monoclinic Zn₆Ge₅SiAs₁₂ in C2, monoclinic | DFT (r2SCAN) | unit cell volume 1073 Å³ | number of formula units Z 2
triclinic ordered BeZn₁.₅Cd₀.₅Se₀.₅S₁.₅Te in P1, triclinic | hybrid DFT (HSE06) | unit cell volume (12 atoms) 263.0 Å³
orthorhombic VO₂ in Pbcn, orthorhombic | DFT (r2SCAN) | unit cell volume 116.5 Å³ | number of formula units Z 4
monoclinic ScY₅As₃Te₃ in Cm, monoclinic | MACE-MPA-0 (machine-learned potential) | unit-cell volume 633.5 Å³ | number of formula units Z 2
cubic ZnIrZrSc in F4̄3m, cubic | DFT (r2SCAN) | unit cell volume (Z = 4) 284.2 Å³
monoclinic Zn₂SeCl₂ in C2/m, monoclinic | HSE06+D3(BJ) | volume of the unit cell (10 atoms) 198.5 Å³
monoclinic LaPbO₂Cl in P2₁/m, monoclinic | r²SCANh | unit-cell volume 226.3 Å³ | number of atoms in the cell 10
LiCdBN2 in I-4m2 | PET-OMAD-S (machine-learned potential) | unit cell volume 146.1 Å³ | number of formula units Z 2 | volume per atom 14.61 Å³
tetragonal ScGeO in P4/nmm, tetragonal | optB86b-vdW | cell volume (Z = 2) 86.43 Å³
monoclinic Zn₄Pd₂La₃ in C2/m, monoclinic | DFT (r2SCAN) | volume of the conventional unit cell (18 atoms) 406.1 Å³
trigonal SnTe₂ in P3̄m1, trigonal | DFT (LDA) | cell volume 88.02 Å³ | number of atoms in the cell 3 | volume per atom 29.34 Å³
tetragonal Zn₄Rh₂Pr in P4₂/mnm, tetragonal | DFT (r2SCAN) | cell volume V 235.3 Å³ | number of formula units Z 2
tetragonal NaNH₂ in I4̄, tetragonal | DFT (r2SCAN) | conventional cell volume 390.4 Å³ | number of formula units Z 8
tetragonal Rh₂Ir in I4/mmm, tetragonal | DFT (r2SCAN) | unit cell volume (Z = 2) 83.32 Å³
rutile TiO₂ | revPBE | volume of the conventional unit cell 65.00 Å³ | number of atoms in the cell 6
rhombohedral ordered Cd₀.₅Zn₀.₅Se₀.₅Te₀.₅ in R3m, rhombohedral | MACE-MPA-0 (machine-learned potential) | cell volume (hexagonal axes) 357.9 Å³ | number of atoms in the cell 12 | volume per atom 29.82 Å³